Simulation summary

largely disordered La on amorphous Al2O3 with 2 O/nm² between them by r²SCAN (remark: a learned potential made the glass; this method failed its lab check) => metal gate effective work function 3.335 eV
tetragonal Ti5Pd (P4/mmm) by PET-OMAD-S (machine-learned potential) (remark: doubtful: it relaxed to a cell whose proportions differ from the given one's by over 8%) => min. optical phonon freq. at Γ (imag. as negative) 100.3 cm^-1
monoclinic FeIn3Ti2O10 (P21) by r²SCAN+U => 46 component of the elastic stiffness tensor in Voigt notation -1.9 GPa
CoIrAg (I4mm), on the lattice of CoNiAg by PET-OMat-S (machine-learned potential) => min. optical phonon freq. at Γ (imag. as negative) 124.7 cm^-1